Simulation summary

rhombohedral Ba₄RhPt₃Si₃Sb [R3, #146] | r²SCAN | bulk modulus B0: 73 GPa
monoclinic Sr₃Cr₂O₈ [C2, #5] | r²SCAN+U | bulk modulus B0: 89 GPa
hafnium zirconate [P2/c, #13] | r²SCAN | bulk modulus B0: 170 GPa
Co4Rh5Pt [Amm2] | r²SCAN | bulk modulus B0: 229 GPa
Al2Ga2AsSb3 [Pmm2] | PET-MAD-S 1.6 (machine-learned potential) | bulk modulus B0: 54 GPa
tetragonal Ag₂InAlSe₄ [I-4, #82] | r²SCAN | bulk modulus B0: 54 GPa
trigonal Mg₂Y₃Tl [P-3m1, #164] | WC | bulk modulus B0: 53 GPa
tetragonal Li₂Au₃ [P4/m, #83] | LDA | bulk modulus B0: 107 GPa
hexagonal Pb₂CGe [P6₃mc, #186] | PET-MAD-S 1.6 (machine-learned potential) | bulk modulus B0: 55 GPa
tetragonal CuGa₂AsTe₂ [I-4m2, #119] | r²SCAN+rVV10 | bulk modulus B0: 63 GPa
LaIr2Zn4 [P42/mnm] | r²SCAN | bulk modulus B0: 121 GPa
CsK(ClO4)2 [R-3m] | r²SCAN | bulk modulus B0: 16 GPa